We ran optB86b-vdW on Mn2ReCdGe2 (Cccm, #66) (remark: another spin order may be lower) and found that its total spin moment is 5.95 μB per formula unit. When Co7ZnB4 (Amm2, #38) is calculated with r²SCAN, the total magnetic moment is 7.73 μB/formula unit. We ran r²SCAN on PrNiGe (Pnma, #62) (remark: 4f moments left out) and found that its total spin moment per formula unit is 0.00 μB. When ZrNb2Fe4Ni (R3m, #160) is calculated with r²SCAN (remark: the magnetic order is undecided), the magnetic moment is 0.00 μB per formula unit. We ran GGA-PBE on LaGaSb2 (C2221) and found that its total magnetic moment per formula unit is 0.00 μB. When 1T-VTe2 (P-3m1) is calculated with PBE+D3(BJ) (remark: other calculations of this phase find no net moment), the net magnetic moment is 0.74 μB per formula unit. When Mn7Os (I4/mmm, #139) is calculated with GGA-PBEsol (remark: another spin order may be lower), the total spin moment per formula unit is 0.95 μB. When Y3ZnN (Pnma, #62) is calculated with r²SCAN, the magnetic moment per formula unit is 0.00 μB. We ran r²SCAN on Be3SiO5 (P21, #4) and found that its total magnetic moment is 0.00 μB per formula unit. When Ba2Co3O6(O2) (I-42m) is calculated with HSE, the magnetic moment per formula unit is 5.00 μB. When murdochite-type PbCu6O8 is calculated with r2SCAN+U, the total magnetic moment is 0.00 μB/formula unit. When VTa2NbO8 (Cmm2) is calculated with LDA (remark: another spin order may be lower), the net magnetic moment is 2.98 μB per formula unit. We ran PBEsol+SOC on PuAl3 (Pm-3m, #221) (remark: not the ground state) and found that its net moment is 4.75 μB/formula unit. When CrCo2Ge Heusler alloy is calculated with WC, the net magnetic moment is 3.99 μB per formula unit. We ran r²SCAN on FeNi15Cu4 (P4/n) (remark: the magnetic order is undecided) and found that its total spin moment is 13.62 μB per formula unit. We ran r²SCAN on Zr5O (P-3) and found that its magnetic moment is 0.00 μB/formula unit.